r2SCAN+U gives Ba3NiSb2O9 in P63mc a Ba 5p electron count per atom (filled states) of 5.9, a centroid of the occupied Ba 5p PDOS (E$_{VBM}$ = 0) of -10.69 eV, a Ni 3d electron count per atom (filled states) of 8.2, a centroid of the occupied Ni 3d PDOS (E$_{VBM}$ = 0) of -2.59 eV, a Sb 5s electron count per atom (filled states) of 0.7 and a centroid of the occupied Sb 5s PDOS (E$_{VBM}$ = 0) of -8.26 eV.

r2SCAN+rVV10 predicts that C$_{3}$H$_{5}$CdCl$_{3}$N$_{2}$ in C2/c, no. 15 has a Cd 4d electron count per atom (filled states) of 10, a centroid of the occupied Cd 4d PDOS (E$_{VBM}$ = 0) of -6.43 eV, a C 2p electron count per atom (filled states) of 2.8, a centroid of the occupied C 2p PDOS (E$_{VBM}$ = 0) of -4.76 eV, a N 2p electron count per atom (filled states) of 3.3 and a centroid of the occupied N 2p PDOS (E$_{VBM}$ = 0) of -6.47 eV.

r2SCAN gives WGaNaO$_{5}$ in C2/c, no. 15 an O 2p electron count per atom (filled states) of 4.9 and a centroid of the occupied O 2p PDOS (E$_{VBM}$ = 0) of -2.20 eV.

r2SCAN gives ordered Y$_{2}$PSe$_{0.5}$S$_{0.5}$ in P2/m, no. 10 an Y 4d electron count per atom (filled states) of 2.0, a P 3p electron count per atom (filled states) of 4.0, a normalized first moment of the occupied P 3p projected density of states about E$_{F}$ of -3.39 eV, a Se 4p electron count per atom (filled states) of 4.7, a normalized first moment of the occupied Se 4p projected density of states about E$_{F}$ of -4.86 eV and a S 3p electron count per atom (filled states) of 4.8.

r2SCAN predicts that Na3In3GeO8 in R-3m has an In 5s electron count per atom (filled states) of 0.6, a centroid of the occupied In 5s PDOS (E$_{VBM}$ = 0) of -4.39 eV, an In 5p electron count per atom (filled states) of 0.7, a centroid of the occupied In 5p PDOS (E$_{VBM}$ = 0) of -2.75 eV, a Ge 4s electron count per atom (filled states) of 0.7 and a centroid of the occupied Ge 4s PDOS (E$_{VBM}$ = 0) of -6.58 eV.

r2SCAN+rVV10 gives NaTlPb2Cl6 in R3 a Cl 3p electron count per atom (filled states) of 5.5 and a centroid of the occupied Cl 3p PDOS (E$_{VBM}$ = 0) of -2.04 eV.

r2SCAN+U gives AlCoMg$_{14}$O$_{16}$ in Pmmm, no. 47 a Co 3d electron count per atom (filled states) of 7.9, a centroid of the occupied Co 3d PDOS (E$_{VBM}$ = 0) of -1.04 eV, an Al 3p electron count per atom (filled states) of 0.7, a centroid of the occupied Al 3p PDOS (E$_{VBM}$ = 0) of -7.46 eV, an O 2p electron count per atom (filled states) of 5.5 and a centroid of the occupied O 2p PDOS (E$_{VBM}$ = 0) of -5.58 eV.

r2SCAN gives Au$_{4}$Mg$_{2}$Sr in I4/mmm, no. 139 an Au 5d electron count per atom (filled states) of 9.8 and a normalized first moment of the occupied Au 5d projected density of states about E$_{F}$ of -4.70 eV.

r2SCAN+rVV10 gives MnZnTe$_{2}$ in R3m, no. 160 a Zn 3d electron count per atom (filled states) of 10, a centroid of the occupied Zn 3d PDOS (E$_{VBM}$ = 0) of -6.90 eV, a Mn 3d electron count per atom (filled states) of 5.4, a centroid of the occupied Mn 3d PDOS (E$_{VBM}$ = 0) of -3.01 eV, a Te 5s electron count per atom (filled states) of 1.9 and a centroid of the occupied Te 5s PDOS (E$_{VBM}$ = 0) of -11.01 eV.

r2SCAN predicts that Ga$_{4}$ZnBa$_{2}$Si$_{3}$ in P$\bar{4}$m2, no. 115 has a Ga 4p electron count per atom (filled states) of 2.4, a normalized first moment of the occupied Ga 4p projected density of states about E$_{F}$ of -3.72 eV, a Si 3p electron count per atom (filled states) of 3.0 and a normalized first moment of the occupied Si 3p projected density of states about E$_{F}$ of -3.53 eV.

r2SCAN predicts that YPdAg2 in Cmcm has an Y 4d electron count per atom (filled states) of 2.0, a normalized first moment of the occupied Y 4d projected density of states about E$_{F}$ of -2.49 eV, a Pd 4d electron count per atom (filled states) of 9.4, a normalized first moment of the occupied Pd 4d projected density of states about E$_{F}$ of -3.02 eV, an Ag 4d electron count per atom (filled states) of 9.8 and a normalized first moment of the occupied Ag 4d projected density of states about E$_{F}$ of -4.97 eV.

r2SCAN gives CuNiHf$_{4}$As$_{2}$ in Pm, no. 6 a Hf 5d electron count per atom (filled states) of 3.2, a normalized first moment of the occupied Hf 5d projected density of states about E$_{F}$ of -2.35 eV, a Ni 3d electron count per atom (filled states) of 8.7, a normalized first moment of the occupied Ni 3d projected density of states about E$_{F}$ of -2.43 eV, a Cu 3d electron count per atom (filled states) of 9.6 and a normalized first moment of the occupied Cu 3d projected density of states about E$_{F}$ of -3.89 eV.